{"formula": "N1 Ta2 Zn4", "sg": "P3, trigonal", "xc": "PBEsol", "volume of the unit cell (63 atoms) [Å³]": 855.5}
{"formula": "Bi1 Sc6 Se5", "sg": "C2/m, monoclinic", "xc": "r2SCAN+rVV10", "volume of the unit cell [Å³]": 508.8, "number of atoms in the cell": 24}